Formula, Space group, Functional, Result
FePd8Cu2, C2/m, r2SCAN, energy above hull 20 meV/atom; cohesive energy 4.22 eV/atom; states at Fermi level 0.66 per eV per atom; unenhanced Sommerfeld coefficient 17.3 mJ/(mol K²); density 11.01 g/cm³
Hf2FeCoNi2GaAl, Pmm2, PBEsol+DMFT, electronic heat capacity coefficient γ 22.648 mJ/(mol K²)
Y2NiAl8, P4/mmm, r2SCAN, energy above hull 34 meV/atom; cohesive energy 4.25 eV/atom; states at Fermi level 0.26 per eV per atom; unenhanced Sommerfeld coefficient 6.8 mJ/(mol K²); density 3.82 g/cm³
Ca2PtAg, P2_1/m, r2SCAN, energy above hull 0.0 meV/atom; cohesive energy 3.85 eV/atom; states at Fermi level 0.35 per eV per atom; unenhanced Sommerfeld coefficient 3.32 mJ/(mol K²); density 6.52 g/cm³; formation energy with spin-orbit coupling -0.645 eV/atom